Calculated properties

Q: What does MS-PBEl give for ZrCdCu [#187]?
A: The unit-cell volume (3 atoms) is 53.72 Å³.